1. PdPtSi2 (P4mm): DFT (PBEsol) softest optical mode frequency at q = 0 (negative if unstable) 118.4 1/cm, reflectance (589 nm) 48.20 %, optical constant n at 589 nm 3.838, extinction coefficient k at 589 nm 2.497, optical constant n at 193 nm 1.959, extinction coefficient k at 193 nm 2.328